Computed values

* H3 O2 Pt1 Th2 (space group Immm): r²SCAN+rVV10 magnetic moment per formula unit 0.00 μB
* K2SnTe2 (space group Immm): r²SCAN+rVV10 (remark: the magnetic order is undecided) net magnetic moment 0.68 μB/formula unit
* SrYCoO₄ (strontium yttrium cobalt oxide) (space group C2): r²SCAN+U magnetic moment 0.00 μB/formula unit
* Na₂MnF₆ (sodium manganese fluoride) (space group P3̄1m): GGA-PBEsol net magnetic moment per formula unit 3.00 μB
* CrZrN₂ (chromium zirconium nitride) (space group P4/mmm): GGA-PBEsol (remark: another spin order may be lower) total magnetic moment per formula unit 2.86 μB
* La₃Nb₂N₆ (lanthanum niobium nitride) (space group I4/mmm): GGA-PBE total magnetic moment per formula unit 0.00 μB
* KLuHgF₆ (potassium lutetium mercury fluoride) (space group Imm2): r²SCAN total magnetic moment 0.00 μB per formula unit
* Na3Tl3VI8 (space group R-3m): r²SCAN+U+rVV10 magnetic moment per formula unit 0.00 μB